Simulation summary

Formula & Space group & Method & Result \\
\hline
VAl3N & Pm-3m & SevenNet-l3i5 (machine-learned potential) & unit cell volume (Z = 1) 64.47 Å³ \\
trigonal Hf$_2$CN$_4$ & P$\bar{3}$m1 & r²SCANh+SOC & unit cell volume (Z = 1) 85.63 Å³; volume per atom 12.23 Å³ \\
monoclinic Sn$_2$GeSi$_3$N$_8$ & Pm & PBEsol & unit cell volume 176.9 Å³; number of formula units Z 1 \\
monoclinic LaGaWO$_6$ & P2$_1$/m & r2SCAN & unit cell volume 229.5 Å³; number of atoms in the cell 18 \\